With optB88-vdW, we obtain for tin ditelluride (SnTe₂) [Pnnm, no. 58] a volume of the unit cell (6 atoms) of 223.4 Å³ and a volume per atom of 37.23 Å³.
Calculations on Ti₃Mo₅ [Im3̄m, no. 229] with r²SCAN+rVV10 yield a cell volume V of 248.7 Å³ and a number of formula units Z of 2.
Calculations on Ca₂H₃NO₆ [P6̄2m, no. 189] with DFT (r2SCAN) yield a conventional cell volume of 115.7 Å³ and a number of formula units Z of 1.
With PET-OMat-S (machine-learned potential), we obtain for Cu₃In₅Sn₃Sb [Amm2, no. 38] a unit cell volume (Z = 2) of 593.6 Å³.
With r²SCAN+U, we obtain for MnScO₃ [P2₁/c, no. 14] a volume of the unit cell of 210.8 Å³ and a number of atoms in the cell of 20.
Calculations on ScGaN₂ [C2/m, no. 12] with DFT-PBEsol yield a cell volume (24 atoms) of 248.0 Å³.
With DFT (r2SCAN), we obtain for Mg₈Ru₄AlIn₃ [Imm2, no. 44] a volume of the conventional unit cell (32 atoms) of 603.2 Å³.
Calculations on HfSi₅N₈ [R3̄m, no. 166] with PET-OMat-S (machine-learned potential) yield a cell volume (hexagonal axes) of 392.8 Å³ and a number of formula units Z of 3.